Calculated properties

| Compound | Space group | Case | Functional | Remark | Result |
|---|---|---|---|---|---|
| Ba2Sn | Pnma | N on Sn's site | r2SCAN with HSE06 band edges | - | ε(1+/0) − Ev 0.23 eV; Ec − ε(1+/0) 0.14 eV |
| ZnGaInO₄ | P2/m, monoclinic | Hf_In-Zn_Ga pair, an ordered alloy | PBE0 | - | ε(1+/0) − Ev 0.76 eV |
| melt-quenched amorphous Hf₁₈.₁₈Si₁₈.₁₈O₄₅.₄₅N₁₈.₁₈ | - | point defect Ta_Hf, mean over sites | r2SCAN | the same calculation in HSE06 failed its lab check in oxides; a learned potential made the glass | ε(1+/0) − Ev 2.76 eV; ε(0/1-) − Ev 3.08 eV; ε(1+/1-) − Ev 2.92 eV |
| cubic Y₂O₃ | Ia-3, cubic | Si_Y-V_Y pair | PBE0 | the host may rearrange around Si_Y–v_Y(-4); Si_Y–v_Y(-4) may not be converged | ε(2-/4-) − Ev 5.68 eV |
| AlZnPSe | R3m, rhombohedral | point defect Hᵢ | HSE06 | - | ε(1+/1-) − Ev 1.52 eV; Ec − ε(1+/1-) 1.40 eV |
| ordered InAs₀.₈₇₅P₀.₁₂₅ | F-43m, cubic | point defect Fe_In, site 16e at 0.62 0.62 0.62 | HSE06 | - | ε(0/1-) − Ev 0.30 eV; Ec − ε(0/1-) 0.23 eV |
| TmAgSe2 | P212121 | Ag vacancy | r2SCAN with HSE06 band edges | 4f levels left out | ε(0/1-) − Ev 0.03 eV; Ec − ε(0/1-) 2.02 eV |
| cubic BP | - | point defect Cuᵢ | HSE06 | - | ε(1+/0) − Ev 1.91 eV; Ec − ε(1+/0) 0.06 eV |
| rhombohedral BiAgSe₂ | - | point defect Sr_Ag | r2SCAN with HSE06 band edges | further charges may be stable | ε(1+/0) − Ev 0.72 eV; Ec − ε(1+/0) 0.00 eV |
| Pt₃ZnO₆ | Cmmm, orthorhombic | point defect Cl_O, site 4j at 0 0.15 0.5 | DD-RSH-CAM | further charges may be stable | ε(1+/1-) − Ev 1.05 eV; Ec − ε(1+/1-) 0.31 eV |
| 2H-WSe₂ | - | N_Se-O_Se pair | HSE06 | N_Se–O_Se(+1) has its parts in two layers; at or just beyond a band edge in HSE06 | ε(1+/0) − Ev -0.03 eV; Ec − ε(1+/0) 1.47 eV |
| scheelite-type MoCaO₄ | I4₁/a, tetragonal | point defect Mn_Mo | DD-RSH-CAM | further charges may be stable | ε(1+/0) − Ev 0.98 eV; Ec − ε(1+/0) 5.82 eV; ε(0/1-) − Ev 2.04 eV; Ec − ε(0/1-) 4.77 eV; ε(1-/2-) − Ev 4.31 eV; Ec − ε(1-/2-) 2.50 eV |
| β-Ga₂O₃ | - | Oᵢ-Oᵢ pair | PBE0 | - | ε(2+/0) − Ev 1.72 eV; ε(0/2-) − Ev 3.28 eV |
| CaS₂C₂N₂ | C2/c, monoclinic | point defect Hᵢ | HSE06 | - | ε(1+/1-) − Ev 2.21 eV; Ec − ε(1+/1-) 2.39 eV |
| MgCd4S5 | I-4 | S on Cd's site | r2SCAN+rVV10 with HSE06 band edges | - | ε(1-/2-) − Ev 2.11 eV; Ec − ε(1-/2-) 0.48 eV |
| sinoite (Si₂N₂O) | - | C_N-V_O pair | r2SCAN | at or just beyond a band edge in HSE06 | ε(2-/3-) − Ev 6.06 eV |